{"compound": "CuGe3P4", "space_group": "Pmn21", "method": "DFT (r2SCAN)", "Cu 3d orbital occupancy per atom": 9.7, "band center ε_3d − EF of occupied Cu states [eV]": -3.72, "Ge 4s orbital occupancy per atom": 1.3, "band center ε_4s − EF of occupied Ge states [eV]": -10.47, "Ge 4p orbital occupancy per atom": 2.4, "P 3p orbital occupancy per atom": 3.7}
{"compound": "V₃ZnO₇", "space_group": "P1̄", "method": "r²SCAN+U", "C44 [GPa]": 48.9, "C55 [GPa]": 46.5, "C66 [GPa]": 62.1, "C14 [GPa]": 15.4, "C15 [GPa]": -17.2, "C16 [GPa]": -31.3}
{"compound": "rock salt MgO", "system": "V_Mg–V_O pair", "method": "DFT (r2SCAN)", "Eb ((V_Mg-V_O)• from V_Mg′ + V_O••, positive means attraction) [eV]": 1.91, "Eb ((V_Mg-V_O)× from V_Mg′′ + V_O••, positive means attraction) [eV]": 2.63, "Eb ((V_Mg-V_O)′ from V_Mg′′ + V_O•, positive means attraction) [eV]": 1.38, "Eb ((V_Mg-V_O)′′ from V_Mg′′ + V_O×, positive means attraction) [eV]": 0.14}
{"compound": "Sn₂CdPbTe₄", "space_group": "P1̄", "system": "Bi_Sn, 1/8 substitution", "method": "hybrid DFT (HSE06)", "remark": "doubtful: the cells may differ in a second way, such as a distortion that only some of them made, so their differences needn't come from the stated change", "computed max. energy gap near EF [eV]": 0.268}
{"compound": "Y2HfO5", "space_group": "Cmcm", "system": "(110) surface, ending in 2 O over O", "method": "DFT (r2SCAN)", "energy of occupied surface states above the valence band maximum [eV]": 0.31, "direction-averaged surface stress (tensile positive) [N/m]": 1.1}
{"compound": "Zn₃TeS₂", "space_group": "Cc", "method": "DFT (r2SCAN)", "remark": "signs depend on the cell's orientation", "piezoelectric constant e11 [C m⁻²]": 0.00, "piezoelectric constant e12 [C m⁻²]": -0.01, "piezoelectric constant e13 [C m⁻²]": -0.01, "piezoelectric constant e15 [C m⁻²]": 0.00, "piezoelectric constant e24 [C m⁻²]": 0.01, "piezoelectric constant e26 [C m⁻²]": -0.02}
{"compound": "TaMo5", "space_group": "P-3m1", "method": "DFT (PBEsol)", "elastic stiffness coefficient c33 [GPa]": 404.0, "elastic stiffness coefficient c44 [GPa]": 136.6, "direction-averaged ωp [eV]": 7.732, "intraband plasma energy for polarisation parallel to the basal plane [eV]": 7.667, "ħω_p,c [eV]": 7.861, "(ρλ)_avg over directions [10⁻¹⁶ Ω m²]": 7.258}
{"compound": "Al₂Ga₃TlP₆", "space_group": "P3m1", "method": "DFT (r2SCAN)", "formation energy per atom [eV atom⁻¹]": -0.45}
{"compound": "CaBiO₄CF", "space_group": "Pcca", "method": "DFT (r2SCAN)", "⟨V_Bader⟩(Ca) [Å^3]": 11.3, "⟨V_Bader⟩(Bi) [Å^3]": 18.3, "⟨V_Bader⟩(C) [Å^3]": 2.7, "⟨V_Bader⟩(O) [Å^3]": 13.0, "⟨V_Bader⟩(F) [Å^3]": 13.3}
{"compound": "Fe2Pd2Au", "space_group": "C2/m", "method": "DFT (r2SCAN)", "electronic density of states N(EF) with SO coupling [per eV per atom]": 0.50}
{"compound": "NiMg₂N₂", "space_group": "C2/m", "method": "PET-MAD-S 1.6 (machine-learned potential)", "volume per atom [A^3/atom]": 11.8}
{"compound": "ZrAl₂BaO₆", "space_group": "I4̄2m", "method": "DFT (r2SCAN)", "volume per atom [A^3/atom]": 10.7}
{"compound": "PtS2", "space_group": "R-3m", "system": "at 300 K", "method": "r²SCAN+rVV10", "κL ∥ a (within one 100 nm grain) [W/m-K]": 41, "lattice contribution to the thermal conductivity along b within one grain of size 100 nm [W/m-K]": 41, "lattice thermal conductivity κL of an individual 100 nm crystallite along the c axis [W/m-K]": 0.73}
{"compound": "Cd₄Te₃Se", "space_group": "R3m", "system": "Seᵢ, at the chemical potential limit most favorable to the defect", "method": "r²SCAN+rVV10 with HSE06 band edges", "remark": "further charges may be stable", "formation energy (EF = Eg/2) [eV]": 1.41}
{"compound": "Sn₄GeS₅", "space_group": "R3̄m", "method": "MACE-MPA-0 (machine-learned potential)", "elastic stiffness coefficient c44 [GPa]": 36.49, "Poisson's ratio (Voigt–Reuss–Hill average)": 0.334, "longitudinal wave velocity of the polycrystalline aggregate [km/s]": 4.317, "vt (polycrystal) [km/s]": 2.156, "Debye temperature ΘD from the average sound velocity [K]": 249.4}
{"compound": "Ni₆Mg₅Ho₈", "space_group": "P4/mbm", "method": "DFT (r2SCAN)", "density [g/cc]": 7.12, "formation energy ΔEcp relative to the most competing phases [meV per atom]": 57, "electronic density of states at the Fermi level N(EF) [per eV per atom]": 0.69}
{"compound": "SrP₃", "space_group": "C2/m", "method": "DFT (r2SCAN)", "compression modulus [GPa]": 51}
{"compound": "BaAg2Hg2O4", "space_group": "P4/nbm", "method": "DFT (r2SCAN)", "rms vibrational amplitude of silver along a single axis at T = 298 K [Å]": 0.144, "rms vibrational amplitude of barium along a single axis at T = 298 K [Å]": 0.106, "rms vibrational amplitude of mercury along a single axis at T = 298 K [Å]": 0.106, "rms vibrational amplitude of oxygen along a single axis at T = 298 K [Å]": 0.125}
{"compound": "ilmenite-type SnTiO₃", "method": "r²SCAN+rVV10", "electron effective mass [m₀]": 1.90}
{"compound": "PdTaTi", "space_group": "P4/nmm", "method": "DFT (r2SCAN)", "Fermi-level density of states [per eV per atom]": 0.73}
{"compound": "SrYCr2O8", "space_group": "F222", "method": "r²SCAN+U", "electron effective mass [m₀]": 3.30}
{"compound": "Na₃KF₄", "space_group": "Cmmm", "method": "r²SCAN shifted to the HSE06 gap", "direct absorption edge (α = 1 μm⁻¹) [eV]": 8.28, "computed energy difference ΔE (absorption onset minus band gap) [eV]": 0.06, "direct absorption edge (α = 10 μm⁻¹) [eV]": 8.81, "coefficient of direct absorption for 589 nm light [per μm]": 0.00, "ideal solar conversion efficiency of a 0.5 micron thick PV cell without phonon-assisted absorption [%]": 0.0}
{"compound": "Sn₂CaBa₂O₇", "space_group": "I4/mmm", "system": "at 10 GPa", "method": "DFT (PBEsol)", "volume per atom [A^3/atom]": 13.8}
{"compound": "Sc2HCl2", "space_group": "P-3m1", "method": "DFT (r2SCAN)", "reflectance difference between polarizations at 633 nm [points]": 29, "average interband ε2 from 800 to 2500 nm": 7.0, "mean absorption cross section per unit volume of a small sphere in water at wavelengths from 700 to 1350 nm [μm² per μm³]": 9.3, "mean absorption cross section per unit volume of a small sphere in water at wavelengths from 400 to 700 nm [μm² per μm³]": 23.2}